First-principles data

PET-OMat (a learned potential that was trained on PBE), at its own relaxed structure and not DFT's predicts that AlB2-type niobium diboride in P6/mmm has a volume of the conventional unit cell (3 atoms) of 28.05 Å³. DFT (PBEsol) gives Pd$_{3}$Te$_{4}$ in R$\bar{3}$m a volume of the conventional unit cell (hexagonal axes) of 479.9 Å³ and a number of atoms in the cell of 21.